Computed values

Q: What does HSE06 give for Sn3SiGe4 (space group P-43m)?
A: The mean atomic volume is 26.7 Å³ per atom.

Q: What does r2SCAN give for KTi6C4O4 (space group P21/m, #11)?
A: The calculated density is 4.05 g/cc, the cohesive energy per atom is 6.66 eV/atom and the Fermi-level density of states is 0.126 per eV per atom.

Task: estimate the r2SCAN result for YHfAs2 (space group R-3m, #166).
Answer: ε2^inter(3 eV) 10 and ε2^inter(5 eV) 12

Q: What does r2SCAN with HSE06 band edges give for an Ar interstitial defect in zinc-blende Ge0.5Si0.5 (defect formation energy minimized over growth conditions)?
A: The ΔEf(q = 0) with the Fermi energy at the VBM is 5.94 eV.

Task: estimate the r2SCAN result for Cr2RuIr5 (space group Amm2, #38).
Answer: local magnetic moment on Ru -0.72 μB

Task: estimate the r2SCAN with HSE06 band edges result for a Si-on-Al substitution in ordered Sc0.25Al0.75N (space group Cm, #8) (Wyckoff position 2a at (0.49, 0, 0.49), chemical potentials most favourable to the defect) (remark: further charges may be stable).
Answer: ΔHf (EF = E_VBM + Eg/2) -0.65 eV

Task: estimate the r2SCAN result for ordered In1.5Al0.5O3 (space group R-3, #148) (absolute temperature 300 K).
Answer: third- to second-order force ratio F3/F2 in percent at classical thermal displacements 14, 100 × τ_4ph⁻¹/τ_total⁻¹ for heat-carrying modes 3 and coherences' conductivity κC as a percentage of total lattice thermal conductivity 4

Q: What does HSE06 with spin–orbit coupling give for free carriers (electrons) in wakefieldite (YVO4)?
A: The 900 K Seebeck coefficient when doped to 1e+18 carriers per cubic centimeter is -655 uV/K, the 900 K Seebeck coefficient when doped to 1e+19 carriers per cubic centimeter is -457 uV/K, the 900 K Seebeck coefficient when doped to 1e+20 carriers per cubic centimeter is -263 uV/K and the 900 K Seebeck coefficient when doped to 1e+21 carriers per cubic centimeter is -99 uV/K.